Computed values

- YScO3 (100) [Pnma] with a Ti2GaN (0001) [P6_3/mmc] overlayer: r²SCAN+rVV10 shortest film–substrate distance 2.04 Å, interface dipole (ID) 2.84 eV
- RbF (100) [Fm-3m] with an Au (100) [Fm-3m] overlayer: r²SCAN+rVV10 shortest film–substrate distance 2.46 Å, interface dipole (ID) 1.44 eV